PBEsol predicts that the cobalt zinc hydride Co3ZnH (P3m1) has a unit cell volume of 45.75 Å³, a number of formula units Z of 1 and a volume per atom of 9.150 Å³.
PBEsol gives AlIn2N2Sb (Pm) a unit cell volume of 226.7 Å³, a number of formula units Z of 2 and a volume per atom of 18.89 Å³.